Computed values

γ0-lithium magnesium orthosilicate (Li2MgSiO4) | r2SCAN | constant-volume heat capacity at 50 K 8.8 J/(mol K) | constant-volume heat capacity at 100 K 37.6 J/(mol K) | constant-volume heat capacity at 200 K 95.2 J/(mol K) | constant-volume heat capacity at 298 K 132.0 J/(mol K) | constant-volume heat capacity at 600 K 176.0 J/(mol K) | constant-volume heat capacity at 1000 K 190.4 J/(mol K)
Tl2VBr2Cl4 [C2/m] | r2SCAN+U+rVV10 | constant-volume heat capacity at 50 K 109.8 J/(mol K) | constant-volume heat capacity at 100 K 164.7 J/(mol K) | constant-volume heat capacity at 200 K 203.4 J/(mol K) | constant-volume heat capacity at 298 K 214.2 J/(mol K) | constant-volume heat capacity at 600 K 221.4 J/(mol K) | constant-volume heat capacity at 1000 K 223.2 J/(mol K)
Rb2Mn(SO4)2·6H2O [P2_1/c] | r2SCAN+U | constant-volume heat capacity at 50 K 118 J/(mol K) | constant-volume heat capacity at 100 K 217 J/(mol K) | constant-volume heat capacity at 200 K 332 J/(mol K) | constant-volume heat capacity at 298 K 418 J/(mol K) | constant-volume heat capacity at 600 K 561 J/(mol K) | constant-volume heat capacity at 1000 K 642 J/(mol K)
lanthanum indium oxide (LaInO3) [P6_3cm] | r2SCAN | constant-volume heat capacity at 50 K 19.5 J/(mol K) | constant-volume heat capacity at 100 K 49.0 J/(mol K) | constant-volume heat capacity at 200 K 87.0 J/(mol K) | constant-volume heat capacity at 298 K 104.0 J/(mol K) | constant-volume heat capacity at 600 K 118.5 J/(mol K) | constant-volume heat capacity at 1000 K 122.5 J/(mol K)
CsNdHgSe3 [Cmcm] | r2SCAN+rVV10 | constant-volume heat capacity at 50 K 81.0 J/(mol K) | constant-volume heat capacity at 100 K 122.4 J/(mol K) | constant-volume heat capacity at 200 K 141.6 J/(mol K) | constant-volume heat capacity at 298 K 145.8 J/(mol K) | constant-volume heat capacity at 600 K 148.8 J/(mol K) | constant-volume heat capacity at 1000 K 149.4 J/(mol K)
BaAl2Te4 [P4/nbm] | r2SCAN+rVV10 | constant-volume heat capacity at 50 K 80.5 J/(mol K) | constant-volume heat capacity at 100 K 122.5 J/(mol K) | constant-volume heat capacity at 200 K 154.7 J/(mol K) | constant-volume heat capacity at 298 K 164.5 J/(mol K) | constant-volume heat capacity at 600 K 172.2 J/(mol K) | constant-volume heat capacity at 1000 K 173.6 J/(mol K)
SmTiO3Cl [C2/m] | r2SCAN | constant-volume heat capacity at 50 K 23.4 J/(mol K) | constant-volume heat capacity at 100 K 57.6 J/(mol K) | constant-volume heat capacity at 200 K 99.6 J/(mol K) | constant-volume heat capacity at 298 K 120.0 J/(mol K) | constant-volume heat capacity at 600 K 140.4 J/(mol K) | constant-volume heat capacity at 1000 K 146.4 J/(mol K)
Ba2Y3Si2O8F5 [Pba2] | r2SCAN | constant-volume heat capacity at 50 K 74 J/(mol K) | constant-volume heat capacity at 100 K 186 J/(mol K) | constant-volume heat capacity at 200 K 320 J/(mol K) | constant-volume heat capacity at 298 K 386 J/(mol K) | constant-volume heat capacity at 600 K 460 J/(mol K) | constant-volume heat capacity at 1000 K 484 J/(mol K)
CaAgSb [Pnma] | r2SCAN | constant-volume heat capacity at 50 K 35.7 J/(mol K) | constant-volume heat capacity at 100 K 59.1 J/(mol K) | constant-volume heat capacity at 200 K 70.2 J/(mol K) | constant-volume heat capacity at 298 K 72.6 J/(mol K) | constant-volume heat capacity at 600 K 74.4 J/(mol K) | constant-volume heat capacity at 1000 K 74.7 J/(mol K)
CsMgH3 [R-3m] | r2SCAN | constant-volume heat capacity at 50 K 22.5 J/(mol K) | constant-volume heat capacity at 100 K 36.0 J/(mol K) | constant-volume heat capacity at 200 K 53.5 J/(mol K) | constant-volume heat capacity at 298 K 71.0 J/(mol K) | constant-volume heat capacity at 600 K 102.5 J/(mol K) | constant-volume heat capacity at 1000 K 115.5 J/(mol K)
LiSrC3O3N3 [C2/c] | r2SCAN | constant-volume heat capacity at 50 K 25 J/(mol K) | constant-volume heat capacity at 100 K 64 J/(mol K) | constant-volume heat capacity at 200 K 114 J/(mol K) | constant-volume heat capacity at 298 K 151 J/(mol K) | constant-volume heat capacity at 600 K 216 J/(mol K) | constant-volume heat capacity at 1000 K 248 J/(mol K)
Ag2CdSiSe2S2 [C2] | r2SCAN | constant-volume heat capacity at 50 K 77.6 J/(mol K) | constant-volume heat capacity at 100 K 126.4 J/(mol K) | constant-volume heat capacity at 200 K 168.8 J/(mol K) | constant-volume heat capacity at 298 K 183.2 J/(mol K) | constant-volume heat capacity at 600 K 195.2 J/(mol K) | constant-volume heat capacity at 1000 K 197.6 J/(mol K)
stibivanite-2M (VSb2O5) | r2SCAN+U | constant-volume heat capacity at 50 K 34.4 J/(mol K) | constant-volume heat capacity at 100 K 72.8 J/(mol K) | constant-volume heat capacity at 200 K 124.0 J/(mol K) | constant-volume heat capacity at 298 K 152.8 J/(mol K) | constant-volume heat capacity at 600 K 184.0 J/(mol K) | constant-volume heat capacity at 1000 K 193.6 J/(mol K)
SiTe [Cmc21] | r2SCAN+rVV10 | constant-volume heat capacity at 50 K 17.8 J/(mol K) | constant-volume heat capacity at 100 K 28.2 J/(mol K) | constant-volume heat capacity at 200 K 39.8 J/(mol K) | constant-volume heat capacity at 298 K 44.4 J/(mol K) | constant-volume heat capacity at 600 K 48.4 J/(mol K) | constant-volume heat capacity at 1000 K 49.4 J/(mol K)
BiSb2Te3 [P-3m1] | r2SCAN+rVV10 | constant-volume heat capacity at 50 K 90.6 J/(mol K) | constant-volume heat capacity at 100 K 129.6 J/(mol K) | constant-volume heat capacity at 200 K 144.0 J/(mol K) | constant-volume heat capacity at 298 K 147.0 J/(mol K) | constant-volume heat capacity at 600 K 148.8 J/(mol K) | constant-volume heat capacity at 1000 K 149.4 J/(mol K)
magnesium gallium selenide (MgGa2Se4) [R-3m] | r2SCAN+rVV10 | constant-volume heat capacity at 50 K 54.6 J/(mol K) | constant-volume heat capacity at 100 K 109.9 J/(mol K) | constant-volume heat capacity at 200 K 151.9 J/(mol K) | constant-volume heat capacity at 298 K 163.8 J/(mol K) | constant-volume heat capacity at 600 K 171.5 J/(mol K) | constant-volume heat capacity at 1000 K 173.6 J/(mol K)
CuGa5S8 [P-42m] | r2SCAN | constant-volume heat capacity at 50 K 77 J/(mol K) | constant-volume heat capacity at 100 K 171 J/(mol K) | constant-volume heat capacity at 200 K 274 J/(mol K) | constant-volume heat capacity at 298 K 311 J/(mol K) | constant-volume heat capacity at 600 K 339 J/(mol K) | constant-volume heat capacity at 1000 K 346 J/(mol K)
C2H4K2N8O2 [P21/c] | r2SCAN+rVV10 | constant-volume heat capacity at 50 K 63 J/(mol K) | constant-volume heat capacity at 100 K 126 J/(mol K) | constant-volume heat capacity at 200 K 182 J/(mol K) | constant-volume heat capacity at 298 K 227 J/(mol K) | constant-volume heat capacity at 600 K 324 J/(mol K) | constant-volume heat capacity at 1000 K 380 J/(mol K)
Ba2RhTaO6 [P6_3/mmc] | r2SCAN | constant-volume heat capacity at 50 K 42 J/(mol K) | constant-volume heat capacity at 100 K 97 J/(mol K) | constant-volume heat capacity at 200 K 165 J/(mol K) | constant-volume heat capacity at 298 K 199 J/(mol K) | constant-volume heat capacity at 600 K 234 J/(mol K) | constant-volume heat capacity at 1000 K 244 J/(mol K)
double perovskite Sr2CoNbO6 [Fm-3m] | r2SCAN+U | constant-volume heat capacity at 50 K 30 J/(mol K) | constant-volume heat capacity at 100 K 83 J/(mol K) | constant-volume heat capacity at 200 K 156 J/(mol K) | constant-volume heat capacity at 298 K 193 J/(mol K) | constant-volume heat capacity at 600 K 232 J/(mol K) | constant-volume heat capacity at 1000 K 243 J/(mol K)
Ag2SiSe3 [P2_1/c] | r2SCAN | constant-volume heat capacity at 50 K 68.4 J/(mol K) | constant-volume heat capacity at 100 K 104.4 J/(mol K) | constant-volume heat capacity at 200 K 130.8 J/(mol K) | constant-volume heat capacity at 298 K 139.8 J/(mol K) | constant-volume heat capacity at 600 K 147.0 J/(mol K) | constant-volume heat capacity at 1000 K 148.8 J/(mol K)
YCrSeO6 [P-31c] | r2SCAN+U | constant-volume heat capacity at 50 K 16.2 J/(mol K) | constant-volume heat capacity at 100 K 52.2 J/(mol K) | constant-volume heat capacity at 200 K 117.9 J/(mol K) | constant-volume heat capacity at 298 K 159.3 J/(mol K) | constant-volume heat capacity at 600 K 204.3 J/(mol K) | constant-volume heat capacity at 1000 K 216.9 J/(mol K)
ZrGa2 [Cmmm] | r2SCAN | constant-volume heat capacity at 50 K 21.3 J/(mol K) | constant-volume heat capacity at 100 K 49.5 J/(mol K) | constant-volume heat capacity at 200 K 66.6 J/(mol K) | constant-volume heat capacity at 298 K 71.1 J/(mol K) | constant-volume heat capacity at 600 K 73.8 J/(mol K) | constant-volume heat capacity at 1000 K 74.4 J/(mol K)
Ba3SiO5 [I4/mcm] | r2SCAN | constant-volume heat capacity at 50 K 57.6 J/(mol K) | constant-volume heat capacity at 100 K 108.9 J/(mol K) | constant-volume heat capacity at 200 K 156.6 J/(mol K) | constant-volume heat capacity at 298 K 180.0 J/(mol K) | constant-volume heat capacity at 600 K 208.8 J/(mol K) | constant-volume heat capacity at 1000 K 218.7 J/(mol K)